Simulation summary

Within PBE, LiFeP (P4/nmm) is found to have a unit cell volume of 79.80 Å³ and a number of atoms in the cell of 6.
Within PBEsol, MgGaInO₄ (#74) is found to have a cell volume (Z = 4) of 325.5 Å³.
AgMnP₂O₈ (#12) was studied in r2SCAN+U, where its volume of the unit cell equals 277.0 Å³ and its number of atoms in the cell equals 24.
Ti₃SrO₄ (#12) was studied in r2SCAN+U, where its unit-cell volume equals 853.1 Å³ and its number of atoms in the cell equals 64.
CdMgSe₂ (#115) was studied in r²SCAN, where its unit cell volume equals 220.3 Å³ and its number of formula units Z equals 2.
Within r²SCAN, V₂PmPrO₈ (#119) is found to have a unit cell volume (24 atoms) of 349.2 Å³.
Pb2Sn2Se3Te3 (Cm) was studied in rVV10, where its volume of the unit cell equals 629.0 Å³, its number of formula units Z equals 2 and its volume per atom equals 31.45 Å³.
Pd₆LuCaGe (#160) was studied in PBEsol, where its cell volume V (hexagonal axes) equals 467.4 Å³ and its number of atoms in the cell equals 27.